Calculated properties

CuHPd in P4/mmm was studied in r2SCAN, where its conventional cell volume (Z = 1) equals 29.43 Å³ and its volume per atom equals 9.810 Å³.
Within r2SCAN, Au2K2Na in P4_2/mnm is found to have a cell volume of 595.8 Å³ and a number of formula units Z of 4.
AuGaMg in F-43m was studied in r2SCAN, where its unit-cell volume equals 237.8 Å³, its number of formula units Z equals 4 and its volume per atom equals 19.81 Å³.
Within r2SCAN, CoTi2 in I4/mcm is found to have a volume of the conventional unit cell (Z = 4) of 176.6 Å³.
Within HSE06, N5Ta3TiV in P3m1 is found to have a volume of the unit cell of 100.2 Å³ and a number of atoms in the cell of 10.
Au4V in I4/m was studied in PBE (remark: not the ground state), where its cell volume V (Z = 2) equals 171.7 Å³.
Within PBE, bismoclite (BiOCl) in P4/nmm is found to have a unit cell volume of 122.6 Å³ and a number of formula units Z of 2.
AlN8ScY6 in C2/m was studied in PET-OMat-S (machine-learned potential), where its volume of the conventional unit cell equals 434.6 Å³, its number of formula units Z equals 2 and its volume per atom equals 13.58 Å³.
O4SiSn in I-4m2 was studied in PBEsol, where its unit-cell volume equals 134.5 Å³ and its number of formula units Z equals 2.
BaScO2I in Cmcm was studied in PBEsol, where its conventional cell volume (Z = 4) equals 469.0 Å³.
Within PBEsol, BrClGa2O6 in R3m is found to have a cell volume (hexagonal axes) of 494.5 Å³ and a number of atoms in the cell of 30.
IrTa2 in I4/mcm was studied in PBEsol, where its volume of the unit cell (12 atoms) equals 205.0 Å³.
Within EAM (force field), NiPt in Pmmn is found to have a unit cell volume (Z = 2) of 50.75 Å³.
Within PBE, Li2In2SiS6 in Cc is found to have a volume of the conventional unit cell (Z = 4) of 1010 Å³.
BBiO3 in R32 was studied in r²SCAN+rVV10, where its conventional cell volume (hexagonal axes, 15 atoms) equals 195.3 Å³.
MgCrMn2B4 in Pmmm was studied in SevenNet-0 (machine-learned potential), where its unit cell volume (Z = 1) equals 70.65 Å³.